According to r2SCAN meta-GGA, FeNiPd₄ (Cmmm) has a hull distance of 0.0 meV atom⁻¹, a cohesive energy of 4.42 eV atom⁻¹, a D(EF) of 0.60 per eV per atom, a γ_band of 8.52 mJ/(mol K²) and a crystallographic density Dx of 10.8 g/cc. According to r2SCAN+rVV10, BiCdSe₂I (C2/m) has a CV at 50 K of 68.5 J/(mol K), a CV at 100 K of 102.5 J/(mol K), a CV at 200 K of 118.5 J/(mol K), a CV at 298 K of 121.5 J/(mol K), a CV at 600 K of 124.0 J/(mol K) and a CV at 1000 K of 124.5 J/(mol K). At the r2SCAN meta-GGA level, ScZrAg4 (P4/mmm) shows a hull distance of 16 meV atom⁻¹, a cohesive energy of 3.71 eV atom⁻¹, a D(EF) of 0.30 per eV per atom, a γ_band of 4.26 mJ/(mol K²) and a crystallographic density Dx of 8.40 g/cc. At the r2SCAN meta-GGA level, Sc₃Co₂Si₃ (Cmcm) shows a phonon contribution to the entropy (T = 50 K) of 7.2 J/(mol K), a phonon contribution to the entropy (T = 100 K) of 43.2 J/(mol K), a phonon contribution to the entropy (T = 200 K) of 127.2 J/(mol K), a phonon contribution to the entropy (T = 298 K) of 193.6 J/(mol K), a phonon contribution to the entropy (T = 600 K) of 324.0 J/(mol K) and a phonon contribution to the entropy (T = 1000 K) of 424.0 J/(mol K). According to r2SCAN meta-GGA, Bi₁₂SnO₂₀ (I23) has a phonon contribution to the entropy (T = 50 K) of 142 J/(mol K), a phonon contribution to the entropy (T = 100 K) of 353 J/(mol K), a phonon contribution to the entropy (T = 200 K) of 700 J/(mol K), a phonon contribution to the entropy (T = 298 K) of 960 J/(mol K), a phonon contribution to the entropy (T = 600 K) of 1482 J/(mol K) and a phonon contribution to the entropy (T = 1000 K) of 1891 J/(mol K). According to r2SCAN, harmonic, at constant volume, Ba₂HfZrO₆ (Fm3̄m) has a Cv (r2SCAN, harmonic, T = 298 K) of 208 J/(mol K). At the PBEsol+DMFT level, Pt₂Co₃Cu₃ (C222) shows an electronic specific heat coefficient of 155.76 mJ/(mol K²). At the r2SCAN+rVV10, harmonic level, Ti₄Cd₂N (Fd3̄m) shows an ω_upper/ω_lower of the lowest phonon gap (r2SCAN, 1 if none) of 1.03, a phonon zero-point energy computed with the r2SCAN functional of 41.2 meV atom⁻¹ and a DFT (r2SCAN) vibrational entropy at T = 298 K of 196.7 J/(mol K). According to r2SCAN meta-GGA, CaY₂HfN₄ (P2/m) has a hull distance of 95 meV atom⁻¹, a cohesive energy of 6.27 eV atom⁻¹, a D(EF) of 0.008 per eV per atom, a γ_band of 0.152 mJ/(mol K²), a crystallographic density Dx of 6.83 g/cc and a formation energy with SOC of -1.792 eV atom⁻¹. According to r2SCAN meta-GGA, LaCu11Ga (C2/m) has a hull distance of 41 meV atom⁻¹, a cohesive energy of 3.91 eV atom⁻¹, a D(EF) of 0.33 per eV per atom, a γ_band of 10.0 mJ/(mol K²) and a crystallographic density Dx of 8.52 g/cc. According to r2SCAN meta-GGA, Ca₂MgPt₄Si₃ (P4̄m2) has a hull distance of 11 meV atom⁻¹, a cohesive energy of 5.26 eV atom⁻¹, a D(EF) of 0.49 per eV per atom, a γ_band of 11.6 mJ/(mol K²), a crystallographic density Dx of 8.97 g/cc and a formation energy with SOC of -0.980 eV atom⁻¹. According to r2SCAN meta-GGA, TaNb5W2 (I4/mmm) has a hull distance of 31 meV atom⁻¹, a cohesive energy of 7.02 eV atom⁻¹, a D(EF) of 1.07 per eV per atom, a γ_band of 20.24 mJ/(mol K²), a crystallographic density Dx of 12.08 g/cc and a formation energy with SOC of -0.008 eV atom⁻¹.